DFT results

We ran PBEsol on Ba2SeTe [R-3m, No. 166] (keeping the Pb2SeTe lattice) and found that its lowest optical phonon at the zone centre (negative if imaginary) is 109.6 cm⁻¹.
We ran MACE-MPA-0 (machine-learned potential) on neutral In on the As site (InAs) in GaIn2AsSb2 [P-4m2, No. 115] (24-atom host supercell, chemical potentials taken from the elemental phases) and found that its defect formation energy is 1.16 eV.